r2SCAN+rVV10 run on barium tin sulfide (Ba4SnS5) (R-3m) finished: unit cell volume (hexagonal axes) = 929.7 Å³, number of formula units Z = 3
PET-OMAD-S (machine-learned potential) run on CdPb3S2Se2 (Pmm2) finished: unit cell volume = 204.1 Å³, number of formula units Z = 1
SevenNet-0+D3(BJ) (machine-learned potential) run on YScGeSiO7 (P1) finished: unit cell volume = 140.3 Å³, number of atoms in the cell = 11
PBEsol run on barium indium phosphide (BaInP) (Pnma) finished: unit cell volume (12 atoms) = 349.8 Å³
r2SCAN run on CaCoPt4AuSn (P4/mmm) finished: unit cell volume (Z = 1) = 134.2 Å³, volume per atom = 16.78 Å³
r2SCAN run on BaBe2CdB2O6F2 (P-3) finished: unit cell volume (14 atoms) = 150.5 Å³
r2SCAN run on Pb2I3Br (P-3m1) finished: unit cell volume = 220.4 Å³, number of formula units Z = 1
r2SCAN run on rhodium sulfide (Rh3S8) (R-3) finished: unit cell volume (hexagonal axes, Z = 3) = 551.4 Å³, volume per atom = 16.71 Å³
BEEF-vdW run on PtAu (Pm-3m) finished: unit cell volume = 34.55 Å³, number of formula units Z = 1
PBEsol run on vanadium nitride (V4N3) (I4/mmm) finished: unit cell volume (14 atoms) = 129.4 Å³
PBEsol run on CsPbIF2 (P4/mmm) finished: unit cell volume = 159.0 Å³, number of atoms in the cell = 5
PBE run on cobalt boride (CoB) (Pnma) finished: unit cell volume = 62.21 Å³, number of formula units Z = 4